- tetragonal VNi3(001) on a cubic RuSi(100) substrate: r2SCAN+rVV10 (remark: this method failed a lab check: work of separation) work per unit area to separate the interface into two free surfaces 4.78 J/m2
- cubic TmAu(111) on a hexagonal BaAgSb(0001) substrate: r2SCAN+rVV10 (remark: this method failed a lab check: work of separation) work per unit area to separate the interface into two free surfaces 1.13 J/m2